First-principles data

We ran r²SCAN+rVV10 shifted to the HSE06 gap on RaDyAgTe3 in Cmcm (remark: 4f levels left out) and found that its calculated onset above band gap is 0.45 eV, its onset of direct absorption at 10 per μm is 2.97 eV, its direct absorption at 589 nm is 1.3 per μm and its efficiency of an ideal solar cell 0.5 μm thick by direct absorption is 16.3 %.

We ran r²SCAN+rVV10 on beta-ReCl4 in P2/c and found that its elastic constant (C44) is 9.5 GPa, its elastic constant (C55) is 14.8 GPa, its elastic constant (C66) is 9.8 GPa, its elastic constant (C15) is -0.8 GPa, its elastic constant (C25) is -0.1 GPa and its elastic constant (C35) is -1.6 GPa.

When a silicon antisite on the selenium site in SiSe2 in I4/mcm is calculated with DD-RSH-CAM (remark: further charges may be stable), the transition level above valence band (0/-1) is 2.21 eV and the transition level below conduction band (0/-1) is 1.07 eV.

When NbGe2 in I4/mmm is calculated with LDA (remark: without LO-TO splitting), the highest zone-center phonon is 222 cm-1.

When the (0001) surface of Zr4SbAsP2 in P-6m2 (ending in Sb over Zr) is calculated with r2SCAN, the work function is 5.3 eV.

When nitrogen on the oxygen site in gamma-Ca2SiO4 in Pnma (Wyckoff position 4c at (0.41, 0.25, 0.25)) is calculated with HSE06, the emission width at 300 K (electron capture at charge 0) is 0.75 eV.

We ran r2SCAN on Sr2AgSi in P21/m and found that its formation energy is -0.4 eV/atom.

We ran r²SCAN+U shifted to the HSE06 gap on ZnNiFe4O8 in R3m and found that its refractive index at long wavelengths is 2.18, its electronic permittivity is 4.76, its refractive index at 589 nm is 2.29, its onset of direct absorption at 1 per μm is 2.98 eV, its calculated onset above band gap is 0.80 eV and its onset of direct absorption at 10 per μm is 3.58 eV.

We ran r2SCAN on Sc2V4Ge3C3 in C2/c and found that its field gradient Vzz (Sc) is 0.87 ×10²¹ V/m², its field gradient's asymmetry (Sc) is 0.97, its quadrupole coupling size (Sc) is 4.62 MHz and its highest NQR line (Sc) is 0.891 MHz.

We ran r2SCAN on Pt2InBi in P-6m2 and found that its states at the Fermi level is 0.40 per eV per atom.

When Ba2MnPaS5 in Cmc21 is calculated with r²SCAN+rVV10, the electron mass (along c) is 0.54 m_e, the electron mass (along a) is 0.68 m_e and the electron mass (along b) is 1.4 m_e.

We ran r²SCAN+SOC on holes in c-HfO2 and found that its Seebeck coefficient at 300 K (doping 1e+18 per cm³) is 626 μV/K, its Seebeck coefficient at 300 K (doping 1e+19 per cm³) is 428 μV/K, its Seebeck coefficient at 300 K (doping 1e+20 per cm³) is 236 μV/K and its Seebeck coefficient at 300 K (doping 1e+21 per cm³) is 84 μV/K.

We ran PET-OMat-S (machine-learned potential) on NiCo3 in Pm-3m (on the lattice of MoCo3) and found that its lowest optical phonon at the zone centre (negative if imaginary) is 153.0 cm⁻¹.

We ran r2SCAN on La3NpP2N8 in P-3m1 and found that its electron mass (in the ab plane) is 2.5 m_e.

We ran HSE06+SOC on LaAsP4 in P21/m and found that its undoped Seebeck coefficient (third, 600 K) is -349 μV/K and its undoped Seebeck coefficient (third, 900 K) is -262 μV/K.

We ran r²SCAN+rVV10 shifted to the HSE06 gap on Ba2Cd2As3 in C2/m and found that its calculated onset above band gap is 0.08 eV, its onset of direct absorption at 10 per μm is 1.69 eV, its direct absorption at 589 nm is 13 per μm and its efficiency of an ideal solar cell 0.5 μm thick by direct absorption is 17.2 %.

When CoSi in Pnma (-2.4% (001) biaxial strain) is calculated with SCAN, the density of states within about 0.2 eV of the Fermi level is 0.384 states/eV per atom.

We ran r²SCAN shifted to the HSE06 gap on LaAlS3 in P21/c and found that its calculated onset above band gap is 0.38 eV, its onset of direct absorption at 10 per μm is 3.69 eV, its direct absorption at 589 nm is 0.00 per μm and its efficiency of an ideal solar cell 0.5 μm thick by direct absorption is 6.1 %.

When CsZn4As3 in P4/mmm is calculated with GW (G0W0 from HSE06), the calculated band gap is 0.9 eV.

We ran r2SCAN on CsUO3Cl in P21/m and found that its shear modulus is 14.5 GPa, its Young's modulus is 36.6 GPa, its Poisson ratio is 0.26, its density is 5.43 g/cm³, its hydrostatic bulk modulus is 21.9 GPa and its universal anisotropy index is 2.0.

When SrCu2P2 in I4/mmm is calculated with r2SCAN, the unscreened plasma energy of free electrons is 2.56 eV, the lowest plasmon is 16.01 eV, the sunlight absorbed by an opaque piece is 58 %, the daylight through a 10 nm film is 34 %, the width of hyperbolic range is 0.07 eV and the mean interband ε2 from 800 to 2500 nm is 8.9.

We ran r2SCAN on SrY2H8 in Immm and found that its mean Bader charge (Sr) is 1.45 e, its mean Bader charge (Y) is 1.97 e and its mean Bader charge (H) is -0.67 e.

We ran r²SCAN+U on KMgPuCl6 in P-31c and found that its sizes of spin moments (with spin-orbit coupling, Pu) is 4.56 μB and its net spin moment (with spin-orbit coupling) is 4.86 μB per formula unit.

When Ti2AuSn in P4/mmm is calculated with r2SCAN, the bulk modulus is 128 GPa.